First-principles data

GaCrO3 (C2/c), at 300 K by r2SCAN+U → cubic anharmonic force as a percentage of the harmonic force at classical thermal displacements 15, percent of heat-carrying phonon scattering due to four-phonon processes 3, coherences' conductivity κ_C as a percentage of total lattice thermal conductivity 1
TaRu₆Ga₅ (Cmmm) by DFT-r2SCAN → reflectance at 450 nm 46 %, reflectance at 550 nm 44 %, reflectance at 633 nm 38 %, reflectance at 650 nm 37 %
NaLiAu₂Pb₂Te₄ (P2), uniaxially strained by -2% along [100] by DFT-PBEsol → lowest Γ-point phonon frequency excluding acoustic modes (imaginary reported as negative) 26.72 cm⁻¹
rock-salt sodium iodide (100) deposited on cubic cadmium selenide (110) by r2SCAN+rVV10 → work of separation (WoS) 0.19 J/m^2, minimum distance across the interface d_min 3.08 Å, interface dipole -0.66 eV
Ba3Bi2MnO9 (P-3m1) by r2SCAN+U (remark: metallic, and in good metals electrons carry most of the heat) → bulk/shear modulus ratio 1.75, longitudinal sound velocity 5.44 km s⁻¹, transverse acoustic velocity 3.10 km s⁻¹, average speed of sound 3.45 km s⁻¹, Debye temperature θ_D 417 K, minimum phonon thermal conductivity 1.1 W/(m·K)
AuClF₂ (Pnna) by r2SCAN+rVV10 → Au 5d electron count per atom (filled states) 8.8, occupied Au 5d band center relative to the valence band maximum -3.23 eV, Cl 3p electron count per atom (filled states) 5.1, occupied Cl 3p band center relative to the valence band maximum -2.96 eV, F 2p electron count per atom (filled states) 5.5, occupied F 2p band center relative to the valence band maximum -2.23 eV
MnGeF₆ (P2₁/c) by r2SCAN+U → bulk/shear modulus ratio 0.98, longitudinal sound velocity 3.94 km s⁻¹, transverse acoustic velocity 2.59 km s⁻¹, average speed of sound 2.84 km s⁻¹, Debye temperature θ_D 358 K, minimum phonon thermal conductivity 0.91 W/(m·K)
Ba₃Ru₂O₇ (I4/mmm) by r2SCAN, for its lowest face → specific surface energy 0.44 J/m^2, workfunction ϕ 1.63 eV
CsCuCl2F (Fmmm) by r2SCAN+rVV10 shifted to the HSE06 gap → refractive index extrapolated to infinite wavelength 2.03, electronic contribution to the dielectric constant 4.14, 589 nm refractive index 2.29, zero-frequency electronic birefringence Δn(0) 0.695, Δn at 589 nm 1.105, photon energy at which the direct absorption coefficient reaches 1 μm⁻¹ 2.63 eV
Y₃LuGa₄ (Cm) by DFT-PBEsol → bulk modulus B 75 GPa
BaMg2AgGa (I4mm), neutral Ba vacancy, 25-atom cell by WC → D(E) averaged from about 0.4 eV below to about 0.4 eV above E_F 0.625 states/eV per atom
Hg₂CrF₈ (C2/m) by r2SCAN+U+rVV10 → hole effective mass at 23° from the normal to the ab plane 1.7 m_e, hole effective mass along a direction 2° from [101̄] 2.1 m_e
Ba₂ScAsO₆ (Fm3̄m) by DFT-r2SCAN → calculated energy band gap 3.43 eV
Y₆AsTe₅ (C2/m) by r2SCAN+rVV10 → maximum ρλ over the transport axes 35.4 ×10⁻¹⁶ Ω m²
TiS₃ (titanium trisulfide) (P2₁/m), Hᵢ defect, at the allowed chemical potentials that minimize its formation energy by r2SCAN+rVV10 with HSE06 band edges → formation energy for E_F in the middle of the band gap 1.36 eV
Ca3In2Si3O12 (Ia-3d), Si vacancy by r2SCAN with HSE06 band edges (remark: further charges may be stable) → (3+/2+) defect level above the top of the valence band 0.53 eV, (3+/2+) defect level below the bottom of the conduction band 5.13 eV, (2+/+) defect level above the top of the valence band 1.69 eV, (2+/+) defect level below the bottom of the conduction band 3.97 eV, (+/0) defect level above the top of the valence band 2.31 eV, (+/0) defect level below the bottom of the conduction band 3.35 eV